DFT results

1. YPrTe₂ (R3̄m): r2SCAN+rVV10 (remark: 4f moments left out) total magnetic moment per atom 0.0 μB/atom
2. SiSe2 (I4/mcm), electrons: HSE06 with spin–orbit coupling Seebeck coefficient S at T = 300 K and doping concentration 1e+18 cm⁻³ -418 uV/K, Seebeck coefficient S at T = 300 K and doping concentration 1e+19 cm⁻³ -227 uV/K, Seebeck coefficient S at T = 300 K and doping concentration 1e+20 cm⁻³ -76 uV/K, Seebeck coefficient S at T = 300 K and doping concentration 1e+21 cm⁻³ -58 uV/K
3. FeB-type TiSi: r2SCAN with the coupling to phonons electronic heat capacity coefficient calculated with r2SCAN, after any correction for spin-orbit interaction 1.22 mJ/(mol K²)
4. MgTe₀.₆₈₇₅Se₀.₃₁₂₅/CdS₀.₃₁₂₅Se₀.₁₂₅Te₀.₅₆₂₅ heterojunction, (001) orientation, at the in-plane lattice constant of GaSb: HSE06 with spin–orbit coupling conduction band offset of the second layer with respect to the first layer -1.15 eV, valence band offset of the first layer with respect to the second layer -0.401 eV, computed energy gap of the first layer 2.72 eV, computed energy gap of the second layer 1.16 eV
5. AlHo₂ (100) surface (Pnma), outermost layer Ho, subsurface Ho and Al: r2SCAN γ_surf 1.3 J m⁻²
6. FeOCl-type ZrNI: r2SCAN and r2SCAN+rVV10 highest polar LO phonon frequency 670 cm-1
7. V₃CoP₄ (Pm): PBEsol density of states N(E) averaged over approximately E_F ± 0.2 eV 0.701 states/eV per atom
8. AlScLu₂O₆ (P2₁/c): r2SCAN shear modulus μ 106 GPa, Young's modulus E 270 GPa
9. GaTlTe₂ (I4/mcm), elements: metals: r2SCAN+rVV10 minimum site-exchange energy of two unlike atoms 1.68 eV
10. SnGeSe₂ (Pmc2₁): r2SCAN+rVV10 shear modulus μ 21 GPa, Young's modulus E 50 GPa
11. PtNb₅ (Cmmm): r2SCAN softest optical mode frequency at q = 0 (negative if unstable) 90.39 cm-1
12. Ta5RuPt4 (P4/mmm): r2SCAN real dielectric function ε_1(633 nm) -4.2, imaginary part of the dielectric constant at a wavelength of 633 nm 30
13. SrCu2O4 (I41/a): r2SCAN with spin–orbit coupling magnitude of the valence-band spin splitting 0.00 meV, spin-splitting coefficient α_VB 0.00 eV Å, spin-orbit-induced spin splitting in the conduction band 0.00 meV, spin-splitting strength α in the conduction band 0.00 eV Å
14. YClBr₂ (C2/m), biaxial ε_∥ = +0.75%, (001) plane: rVV10 (remark: without LO-TO splitting) highest optical phonon frequency at Γ 252 cm-1
15. AgAsF4 (Pmn21): r2SCAN (remark: doubtful) m_h* (harmonic average over directions) 4.572 m0
16. WMoSe₃Te (P3m1): r2SCAN+D3(BJ) computed minimum vertical band gap 1.312 eV